Simulation summary

PBEsol+DMFT run on NiCo₄ (space group Immm), -0.8% isotropic strain within the (100) plane finished: electronic specific-heat coefficient γ = 73.80 mJ/(mol K²)
PBEsol+DMFT run on Mo₂V (space group I4/mmm) finished: electronic specific-heat coefficient γ = 4.254 mJ/(mol K²)
r2SCAN run on Ga₂Ni₉Ge (space group P4/mmm) finished: E_hull = 0.0 meV atom⁻¹, E_coh per atom = 4.55 eV/atom, density of states at the Fermi level = 0.55 per eV per atom, bare linear specific-heat coefficient γb = 15.7 mJ/(mol K²), density = 9.26 g/cm3
PBEsol+DMFT run on Fe₂YAsP (space group Fmm2) finished: electronic specific-heat coefficient γ = 7.190 mJ/(mol K²)
PBEsol+DMFT run on PtIr₂Cr₃Zr₆ (space group Cmmm) finished: electronic specific-heat coefficient γ = 41.86 mJ/(mol K²)
r2SCAN run on InY₆P₂S₃ (space group C2/m) finished: E_hull = 81 meV atom⁻¹, E_coh per atom = 5.40 eV/atom, density of states at the Fermi level = 0.29 per eV per atom, bare linear specific-heat coefficient γb = 8.2 mJ/(mol K²), density = 4.80 g/cm3
r2SCAN run on Cs2HoNp3O12 (space group R-3m) (remark: 4f levels left out) finished: E_hull = 8 meV atom⁻¹, density of states at the Fermi level = 0.75 per eV per atom, bare linear specific-heat coefficient γb = 31.9 mJ/(mol K²), density = 6.55 g/cm3, net magnetisation without the 4f contribution = 2 μB per formula unit
PET-OMAD-S (machine-learned potential) run on GaAl2PSb2 (space group P3m1) finished: entropy at 298.15 K = 190.68 J/(mol K)